First-principles data

PbLaRhTiO6 [#146] by r2SCAN -> unit cell volume (hexagonal axes, Z = 3) 366.3 Å³, volume per atom 12.21 Å³
CoSBr [#59] by r2SCAN+rVV10 -> unit-cell volume (Z = 2) 117.4 Å³
Cu2AgSn3Sb3 [R3] by optB88-vdW -> volume of the conventional unit cell (hexagonal axes) 663.7 Å³, number of formula units Z 3
Pb4SnS4Se [#166] by r2SCAN -> unit cell volume (hexagonal axes, Z = 3) 803.2 Å³
Rb2PoI6 [#87] by SG4 -> cell volume (18 atoms) 792.5 Å³
Zn4SSe2Te [#160] by MACE-MPA-0 (machine-learned potential) -> volume of the unit cell (hexagonal axes) 583.2 Å³, number of atoms in the cell 24
SrPtSi [#216] by r2SCAN -> cell volume V 288.8 Å³, number of formula units Z 4
Ta2VSi2Ge [#65] by PBEsol -> cell volume (12 atoms) 178.7 Å³, volume per atom 14.89 Å³
SeO2 (selenium dioxide) [#41] by rev-vdW-DF2 -> unit cell volume 189.5 Å³, number of atoms in the cell 12
LaLuSc2O6 [#6] by SevenNet-0+D3(BJ) (machine-learned potential) -> volume of the unit cell (Z = 1) 127.8 Å³
VCo2AlO6 [#146] by MACE-MPA-0 (machine-learned potential) -> conventional cell volume (hexagonal axes, 30 atoms) 291.1 Å³
MgCd2ZnS4 [#156] by PBEsol -> conventional cell volume 182.7 Å³, number of atoms in the cell 8, volume per atom 22.84 Å³
SrNbO2S [#123] by MACE-MPA-0 (machine-learned potential) -> cell volume 83.30 Å³, number of formula units Z 1, volume per atom 16.66 Å³
tetragonal calcium titanate by r2SCAN+rVV10 -> conventional cell volume (Z = 4) 221.8 Å³
Fe2Zn3 [#164] by HSE06 -> conventional cell volume 78.80 Å³, number of atoms in the cell 5, volume per atom 15.76 Å³
LaAgSb2 [#129] by rVV10 -> unit cell volume 220.8 Å³, number of atoms in the cell 8